DFT results

PBEsol gives As/H/Sb-terminated Si(111) surface (1/3 coverage each) at a strain of +1.4% (remark: counted from the hydrogen-terminated face) an induced surface stress of 0.287 N/m.